Crystal & Symmetry & Method & Result \\
\hline
Zr3Sn8O22 & C2/m & r2SCAN & unit cell volume (Z = 2) 802.6 Å³ \\
BiScO$_4$ & No. 119 & HSE06 & unit-cell volume 174.1 Å³; number of formula units Z 2 \\
NbHPo$_2$ & No. 160 & r2SCAN+rVV10 & volume of the conventional unit cell (hexagonal axes, Z = 3) 264.1 Å³ \\
BaFeSi4O10 & P4/ncc & BLYP & unit cell volume 969.6 Å³; number of formula units Z 4 \\
ZnHf$_4$N$_3$ & No. 194 & PBEsol & unit cell volume 212.6 Å³; number of atoms in the cell 16 \\
MgSnN$_2$ & No. 156 & LAK & unit-cell volume (4 atoms) 56.87 Å³ \\
Ir4Si3 & R-3m & r2SCAN & unit cell volume (hexagonal axes) 291.9 Å³; number of formula units Z 3 \\
Sb$_2$AsS$_2$ & No. 12 & r2SCAN+rVV10 & unit cell volume (20 atoms) 490.8 Å³ \\
CoNiPd$_2$ & No. 25 & PBE & unit-cell volume (Z = 2) 106.2 Å³ \\
BeHgF$_3$ & No. 221 & MACE-MPA-0 (machine-learned potential) & unit-cell volume 58.25 Å³; number of formula units Z 1 \\
CdSnGeO$_2$Br$_2$ & No. 8 & r2SCAN+rVV10 & unit cell volume 302.7 Å³; number of atoms in the cell 14 \\
Pd$_7$Ag$_4$Au & No. 2 & r2SCAN & unit-cell volume 190.4 Å³; number of formula units Z 1 \\
YTaS4 & C2/c & SevenNet-l3i5 (machine-learned potential) & unit cell volume 528.6 Å³; number of atoms in the cell 24 \\
SrMg$_5$Pd$_2$ & No. 71 & r2SCAN & conventional cell volume (Z = 2) 366.6 Å³ \\
CuVO3 & C2/m & r2SCAN+U & unit cell volume 238.0 Å³; number of atoms in the cell 20 \\
KMg$_2$Cd$_2$P$_3$ & No. 166 & PBEsol+D3(BJ) & unit cell volume (hexagonal axes, Z = 3) 530.6 Å³ \\